BEEF-vdW gives hexagonal Ti₄AsN₂S (No. 187) a N(E) within ~0.2 eV of EF of 0.369 states/eV per atom.

MS2 gives tetragonal YCoGa₅ (No. 123) a N(E) within ~0.2 eV of EF of 0.279 states/eV per atom.

LDA gives L12 TaRh₃ (No. 221) a N(E) within ~0.2 eV of EF of 0.533 states/eV per atom and an average Fermi velocity of 5.293 10⁵ m/s.

PBEsol gives Ni3AgN (Pm-3m) (+3% biaxial strain in the (001) plane) a N(E) within ~0.2 eV of EF of 1.052 states/eV per atom, a spin polarization near the Fermi level of -7.51 %, a maximum spin magnetic moment on a single atom of 0.102 μB, an E_strain of 19.82 meV atom⁻¹ and an average in-plane normal stress (+ tensile, − compressive) of 9.284 GPa.

PBEsol predicts that L12 PtCu₃ has a N(E) within ~0.2 eV of EF of 0.488 states/eV per atom, an average Fermi velocity of 5.543 10⁵ m/s, a shear modulus (VRH average) of 64.71 GPa, a Young's modulus (Voigt–Reuss–Hill average) of 175.1 GPa, an elastic constant C11 of 245.4 GPa and an elastic constant C12 of 175.3 GPa.